DFT results

We ran DFT-r2SCAN on monoclinic Ta2WCN2 (Cm) (remark: doubtful) and found that its polarization-averaged intraband plasma energy is 1.599 eV. We ran DFT-PBEsol on hexagonal MgZn5 (P-62m) and found that its polarization-averaged intraband plasma energy is 7.529 eV, its free-carrier plasma energy in the ab plane is 7.582 eV, its Drude plasma frequency for light polarized along c is 7.424 eV, its bulk resistivity × MFP, directional mean is 9.931 10⁻¹⁶ Ω m², its bulk resistivity × MFP, basal plane is 9.862 10⁻¹⁶ Ω m² and its ρλ product along [001] is 10.07 10⁻¹⁶ Ω m².